Calculated properties

HSE run on NaPtSe2Tl (space group Cmc21, #36) finished: net magnetic moment = 0.00 μB/formula unit
HSE run on Cr4C3O (space group Cmmm) (remark: another spin order may be lower) finished: net magnetic moment = 9.85 μB/formula unit
r²SCAN run on Cs2MnS2 (space group Ibam, #72) finished: net magnetic moment = 0.00 μB/formula unit
r²SCAN run on CeIrSb (space group Pnma, #62) finished: net magnetic moment = 0.00 μB/formula unit
GGA-PBEsol run on SrCoCuGe2 (space group I-4m2) (remark: other calculations of this phase find no net moment) finished: net magnetic moment = 0.56 μB/formula unit
r²SCAN run on Ca2Hf3O8 (space group R-3m, #166) finished: net magnetic moment = 0.00 μB/formula unit
r²SCAN run on Cs2H6InNa (space group Fm-3m, #225) finished: net magnetic moment = 0.00 μB/formula unit
HSE06+D3 run on Bi2SiTe4 (space group R-3m) finished: net magnetic moment = 0.00 μB/formula unit
GGA-PBE run on CoSi (cobalt monosilicide) (space group Pnma, #62) finished: net magnetic moment = 0.27 μB/formula unit
r²SCAN run on B2Fe5Y (space group Immm, #71) finished: net magnetic moment = 10.62 μB/formula unit
HSE run on FeNi2 (space group Cmcm, #63) finished: net magnetic moment = 4.72 μB/formula unit
r²SCAN run on Ag2BInSe4 (space group I-4, #82) finished: net magnetic moment = 0.00 μB/formula unit
PBE+U run on F12MnPd3Rb4 (space group Cmmm, #65) (remark: another spin order may be lower) finished: net magnetic moment = 4.92 μB/formula unit
GGA-PBEsol run on CoIrPb2 (space group P4/mmm, #123) (remark: another spin order may be lower) finished: net magnetic moment = 1.59 μB/formula unit
r²SCAN run on CrRhTa2 (space group Fm-3m, #225) finished: net magnetic moment = 0.00 μB/formula unit
r²SCANh run on NaAg7Hf4(PO4)8 (space group P1) finished: net magnetic moment = 0.00 μB/formula unit
GGA-PBE run on CCrSbV2 (space group Cmcm, #63) finished: net magnetic moment = 0.00 μB/formula unit
r²SCAN run on Fe2MoO4 (molybdenum ferrite) (space group Pma2, #28) finished: net magnetic moment = 0.13 μB/formula unit
GGA-PBE run on Ba2S6TiV (space group P-3m1, #164) finished: net magnetic moment = 0.23 μB/formula unit
r²SCAN run on LiMg2Mn2Te5 (space group C2) finished: net magnetic moment = 9.0 μB/formula unit
r²SCAN run on MnN2Sr (space group P21/c, #14) finished: net magnetic moment = 0.00 μB/formula unit
r²SCAN run on In3O5 (space group P1, #1) finished: net magnetic moment = 0.00 μB/formula unit
r²SCAN+rVV10 run on Mg2ZnTe3 (space group C2/m) finished: net magnetic moment = 0.00 μB/formula unit
r²SCAN run on DyTl3 (space group Pm-3m, #221) (remark: 4f moments left out) finished: net magnetic moment = 0.00 μB/formula unit